IrAuO2 [P6_3/mmc, #194] by GGA-PBEsol -> C33 320.1 GPa, C44 28.25 GPa, νH 0.395, vL (polycrystal) 4.379 km s⁻¹, S-wave velocity of the polycrystalline material 1.826 km s⁻¹, elastic Debye temperature θD 262.0 K
PtSr2Ge [R3m, #160] by r²SCAN -> C33 28.61 GPa, C44 3.02 GPa, νH 0.318
ZnRb4P2 [R-3m, #166] by GGA-PBEsol -> C33 39.21 GPa, C44 4.72 GPa, highest Gamma-point phonon wavenumber of the calculated cell 407.4 1/cm, νH 0.297, vL (polycrystal) 2.980 km s⁻¹, S-wave velocity of the polycrystalline material 1.602 km s⁻¹
titanium aluminum carbide 312 MAX phase by SCAN -> C33 313 GPa, C44 127 GPa, C66 151 GPa
AlPt6Zr [P4/mmm, #123] by HSE -> C33 322.7 GPa, C44 125.5 GPa, νH 0.333, vL (polycrystal) 4.580 km s⁻¹, S-wave velocity of the polycrystalline material 2.292 km s⁻¹, elastic Debye temperature θD 307.8 K
corundum-type titanium(III) oxide by rVV10 -> C33 300 GPa, C44 91.4 GPa, C66 85.8 GPa
RhRuSr2Si2 [P-4m2, #115] by GGA-PBEsol -> C33 13.63 GPa, C44 29.77 GPa, νH 0.163